Within r2SCAN+rVV10, Rb2K2HgAs2 (space group R-3m) is found to have a unit-cell volume (hexagonal axes, Z = 3) of 824.5 Å³ and a volume per atom of 39.26 Å³.

Within r²SCAN, Ti7VN8 (space group Fm-3m) is found to have a unit-cell volume (Z = 4) of 603.5 Å³.

alpha-Sb$_2$Te$_3$ was studied in MACE-MPA-0+D3(BJ) (machine-learned potential), where its unit-cell volume (hexagonal axes, 15 atoms) equals 472.9 Å³ and its volume per atom equals 31.53 Å³.

orthorhombic C1 Hf2 N3 Zr2 (space group #65) was studied in r²SCAN, where its unit-cell volume equals 193.0 Å³ and its number of formula units Z equals 2.